Simulation summary

Calculations on orthorhombic BaGe$_2$ with r2SCAN yield a vibrational free energy (50 K) of 20 meV/atom, a vibrational free energy (100 K) of 13 meV/atom, a vibrational free energy (200 K) of -15 meV/atom, a vibrational free energy (298 K) of -55 meV/atom, a vibrational free energy (600 K) of -221 meV/atom and a vibrational free energy (1000 K) of -501 meV/atom. With r2SCAN, we obtain for the SrIr$_2$O$_6$ (10$\bar{1}$1) surface (P$\bar{3}$1m) (top layer 2 O, then Ir) an outer atoms move out from slab middle (O) of -0.05 Å.